Calculated properties

[PBEsol] InGaAsSb (Pmm2): unit cell volume (4 atoms) = 113.6 Å³
[MACE-MPA-0 (machine-learned potential)] Ba2CaPbO (P4/mmm): unit cell volume (5 atoms) = 154.5 Å³